Computed values

| Crystal | Symmetry | System | Functional | Result |
|---|---|---|---|---|
| V2WSe6 | C2/m | - | r²SCAN+rVV10 | largest magnetic moment from the spin density integrated over an atomic sphere 1.18 Bohr magnetons |
| 3R-copper indium oxide | - | +0.75% strain applied along the [11-20] axis | HISS | lowest zone-center optical phonon frequency (negative if imaginary) 128.5 cm^-1 |